Q: What does r²SCAN give for Ta4Co2C [Fd-3m, cubic] (remark: metallic, and in good metals electrons carry most of the heat)?
A: The Pugh's ratio B/G is 1.95, the longitudinal acoustic velocity is 5.36 km/s, the vt is 2.96 km/s, the average acoustic velocity is 3.30 km/s, the Debye temperature TD is 407 K and the κL,min is 1.1 W/m-K.

Task: estimate the r²SCAN result for Y3Ni2Sn4 [C2/m] (remark: metallic, and in good metals electrons carry most of the heat).
Answer: Pugh's ratio B/G 1.97, longitudinal acoustic velocity 4.46 km/s, vt 2.45 km/s, average acoustic velocity 2.73 km/s, Debye temperature TD 288 K and κL,min 0.65 W/m-K

Q: What does r²SCAN+rVV10 give for C6H12CaO12Zn [C2/c]?
A: The Pugh's ratio B/G is 2.15, the longitudinal acoustic velocity is 4.96 km/s, the vt is 2.66 km/s, the average acoustic velocity is 2.97 km/s, the Debye temperature TD is 426 K and the κL,min is 1.3 W/m-K.

Q: What does r²SCAN give for MgTi2FeIr2Al2 [P-4m2, tetragonal] (remark: metallic, and in good metals electrons carry most of the heat)?
A: The Pugh's ratio B/G is 1.93, the longitudinal acoustic velocity is 5.58 km/s, the vt is 3.09 km/s, the average acoustic velocity is 3.44 km/s, the Debye temperature TD is 421 K and the κL,min is 1.1 W/m-K.

Q: What does r²SCAN+U give for cubic Ni3B7O13I boracite?
A: The Pugh's ratio B/G is 1.72, the longitudinal acoustic velocity is 8.27 km/s, the vt is 4.73 km/s, the average acoustic velocity is 5.26 km/s, the Debye temperature TD is 750 K and the κL,min is 2.3 W/m-K.

Task: estimate the r²SCAN+rVV10 result for AuAl5Te8 [P-42m, tetragonal].
Answer: Pugh's ratio B/G 1.93, longitudinal acoustic velocity 3.48 km/s, vt 1.92 km/s, average acoustic velocity 2.14 km/s, Debye temperature TD 204 K and κL,min 0.42 W/m-K

Q: What does r²SCAN give for PtInSi [P4/nmm, tetragonal] (remark: metallic, and in good metals electrons carry most of the heat)?
A: The Pugh's ratio B/G is 3.92, the longitudinal acoustic velocity is 4.22 km/s, the vt is 1.84 km/s, the average acoustic velocity is 2.08 km/s, the Debye temperature TD is 234 K and the κL,min is 0.63 W/m-K.

Task: estimate the r²SCAN result for SbO2F [Cc].
Answer: Pugh's ratio B/G 1.09, longitudinal acoustic velocity 5.35 km/s, vt 3.44 km/s, average acoustic velocity 3.77 km/s, Debye temperature TD 483 K and κL,min 1.3 W/m-K